Computed values

r2SCAN+rVV10 gives MgSiS4 (C2/m, monoclinic) a net magnetization of 0.00 μB/atom.
HSEsol predicts that Rb2SiOSe2 (C2/m, monoclinic) has a net magnetization of 0.00 μB/atom.
DFT (r2SCAN) gives LuSc2RhC4 (C2/m, monoclinic) a net magnetization of 0.00 μB/atom.
r2SCAN+U gives Cs2NiSnF6 (Fm-3m) a net magnetization of 0.00 μB/atom.